Simulation summary

Task: estimate the r²SCAN+rVV10 result for O₁₈Pb₂Se₅V₃ (No. 62).
Answer: cell volume V 1605 Å³ and number of atoms in the cell 112

Q: What does PBEsol+U give for rutile nickelous fluoride?
A: The unit-cell volume is 66.69 Å³ and the number of atoms in the cell is 6.

Q: What does DFT-PBEsol give for ZnCd3SeTe3 (R3m)?
A: The volume of the unit cell (hexagonal axes) is 748.2 Å³ and the number of formula units Z is 3.

Task: estimate the PBEsol+D3(BJ) result for PbFCl-type lanthanum sulfofluoride.
Answer: unit-cell volume 107.8 Å³ and number of atoms in the cell 6

Task: estimate the r²SCAN+D4 result for sulfuryl dichloride (No. 43).
Answer: conventional cell volume 853.2 Å³ and number of atoms in the cell 40

Task: estimate the PBE+U result for Ag₃O₁₃Ti₄V₂ (No. 12).
Answer: unit cell volume 529.8 Å³ and number of atoms in the cell 44

Task: estimate the DFT-PBE result for AuCu3-type In₃Y (No. 221).
Answer: volume of the unit cell (Z = 1) 100.8 Å³

Task: estimate the DFT-r2SCAN result for tricalcium dinitride (No. 61).
Answer: unit cell volume (40 atoms) 709.2 Å³

Q: What does DFT-PBE give for HfSe₄Sn (No. 74)?
A: The unit cell volume (Z = 4) is 659.2 Å³ and the volume per atom is 27.47 Å³.

Task: estimate the DFT-r2SCAN result for S₂SeTe₃Zn₆ (No. 157).
Answer: unit-cell volume (12 atoms) 294.0 Å³

Q: What does MACE-MPA-0 (machine-learned potential) give for MgScRhPt (P42/mmc)?
A: The conventional cell volume is 129.4 Å³ and the number of atoms in the cell is 8.

Task: estimate the MACE-MPA-0 (machine-learned potential) result for FeGeNi₃Zn₃ (No. 99).
Answer: unit-cell volume 101.2 Å³ and number of formula units Z 1

Q: What does DFT-PBEsol give for BFe₅Pb₂ (No. 140) (remark: doubtful: it relaxed to a cell whose proportions differ from the given one's by over 8%)?
A: The cell volume is 448.0 Å³ and the number of atoms in the cell is 32.

Task: estimate the DFT-PBE result for Ge₂In₂STe₄ (No. 8).
Answer: unit cell volume 521.5 Å³, number of formula units Z 2 and volume per atom 28.97 Å³

Task: estimate the rVV10 result for niobium(IV) fluoride (No. 139).
Answer: unit cell volume 134.1 Å³ and number of formula units Z 2

Task: estimate the PET-OMat-S (machine-learned potential) result for ordered Zr₀.₅Ti₀.₅FeH (No. 12).
Answer: volume of the unit cell 250.1 Å³ and number of atoms in the cell 24

Task: estimate the DFT-r2SCAN result for Ga₄LaPd (No. 63).
Answer: conventional cell volume (Z = 4) 463.4 Å³

Task: estimate the r²SCAN+D3(BJ) result for CuGeSr (No. 109).
Answer: unit cell volume 269.3 Å³ and number of formula units Z 4

Q: What does SevenNet-l3i5 (machine-learned potential) give for NaO₆TiV₂ (No. 8)?
A: The unit cell volume (20 atoms) is 257.3 Å³.

Task: estimate the DFT (LDA) result for ordered MoAs₀.₄P₀.₆ (No. 187).
Answer: cell volume 146.0 Å³ and number of atoms in the cell 10

Q: What does PET-OMAD-S (machine-learned potential) give for silicon(IV) oxide (No. 33)?
A: The volume of the conventional unit cell is 182.2 Å³ and the number of formula units Z is 4.

Task: estimate the DFT-r2SCAN result for AlCMoY (No. 2).
Answer: cell volume V (Z = 4) 260.2 Å³

Task: estimate the DFT-r2SCAN result for InMo₆Si (No. 123).
Answer: volume of the conventional unit cell 125.3 Å³ and number of atoms in the cell 8

Q: What does DFT (LDA) give for TiPtAl (P63/mmc)?
A: The cell volume V is 88.05 Å³, the number of atoms in the cell is 6 and the volume per atom is 14.67 Å³.